Computed values

Crystal; Method; Crystallographic density D_x [g/cm3]; Formation energy ΔE_cp relative to the most competing phases [meV/atom]
PbFCl-type DyOCl; r²SCAN; 7.05; 12